Simulation summary

Q: What does r2SCAN with HSE06 band edges give for Zr5Si3/Si(111), with Se segregated at the interface (remark: this method failed its lab check)?
A: The n-type Schottky barrier is 0.45 eV and the p-type Schottky barrier is 0.67 eV.

Task: estimate the PBEsol + spin-orbit coupling result for BaLa2Te3 (P-3m1).
Answer: phonon cutoff energy 19 meV